Simulation summary

F-43m GaP(110)/F-43m BeTe(110) by r²SCAN+rVV10 with dielectric-dependent hybrid r²SCAN band edges (remark: this method missed its lab check) => conduction band discontinuity ΔE_c (positive if higher in GaP) -0.61 eV